Q: What does hybrid DFT (HSE06) give for the (010) facet of NaInW<sub>2</sub>O<sub>8</sub> (sodium indium tungstate) [P2/c, #13] (terminated by 4 O, with NaIn beneath, from the bulk band edges)?
A: The surface ionization energy is 8.07 eV.

Q: What does DFT (r2SCAN) give for the (100) surface of Sc2GeTe4 [C2/m]?
A: The surface ionization energy is 4.95 eV.